{"compound": "CoNiGe2", "space_group": "P21/m", "method": "DFT-r2SCAN", "unit-cell volume (8 atoms) [Å³]": 104.9}
{"compound": "Sc3V11C12", "space_group": "C2/m, monoclinic", "method": "DFT-r2SCAN", "unit-cell volume (52 atoms) [Å³]": 532.5}
{"compound": "MnFeCo3Ni3", "space_group": "C2/m, monoclinic", "method": "MACE-MPA-0 (machine-learned potential)", "unit-cell volume (16 atoms) [Å³]": 180.7}
{"compound": "Sc3Al", "space_group": "P4/mmm", "method": "DFT-r2SCAN", "unit-cell volume [Å³]": 89.56, "number of formula units Z": 1}
{"compound": "Ba2NiHg", "space_group": "R3m, rhombohedral", "method": "r2SCAN+rVV10", "unit-cell volume (hexagonal axes) [Å³]": 455.1, "number of atoms in the cell": 12, "volume per atom [Å³]": 37.93}
{"compound": "Ga2Te5", "space_group": "I4/m", "method": "SevenNet-l3i5 (machine-learned potential)", "unit-cell volume [Å³]": 464.4, "number of formula units Z": 2}
{"compound": "RbCoO2", "space_group": "I-42d, tetragonal", "method": "r2SCAN+U", "unit-cell volume [Å³]": 256.8, "number of atoms in the cell": 16}
{"compound": "Zr4C3O", "space_group": "Cmmm, orthorhombic", "method": "DFT-PBEsol", "unit-cell volume [Å³]": 200.2, "number of atoms in the cell": 16, "volume per atom [Å³]": 12.51}